Computed values

* trigonal cesium sodium hydride (CsNaH2) (No. 152): r2SCAN magnetic moment 0.00 μB/formula unit
* FeCu4Pd4 (I4/mmm): PBEsol magnetic moment 4.00 μB/formula unit
* tetragonal lanthanum yttrium vanadium oxide (LaYV2O6) (No. 123): PBE (remark: not the ground state; doubtful) magnetic moment 2.59 μB/formula unit
* CaNi5N4 (P4/mmm): r2SCAN total magnetic moment 0.00 μB/formula unit
* KBa2BiO (Cmcm): r2SCAN total magnetic moment per formula unit 0.00 μB
* rhombohedral intermetallic La2Fe3Co (No. 166): r2SCAN magnetic moment 7.24 μB/formula unit
* ilmenite-type zinc metatitanate (No. 148): r2SCAN+rVV10 magnetic moment per formula unit 0.00 μB
* monoclinic tantalum silicide (Ta7Si) (No. 12): r2SCAN net magnetic moment 0.00 μB/formula unit
* NbCrTi4Si2C8 (Pm): HSE06 (remark: another spin order may be lower) total magnetic moment 3.00 μB/formula unit
* cubic scandium tin carbide (Sc3SnC) (No. 221): r2SCAN+rVV10 M_tot 0.00 μB per formula unit
* triclinic sodium tungsten oxide (Na4WO5) (No. 2): r2SCAN total magnetic moment 0.00 μB/formula unit
* tetragonal intermetallic LaY2Al2 (No. 127): r2SCAN total magnetic moment per formula unit 0.00 μB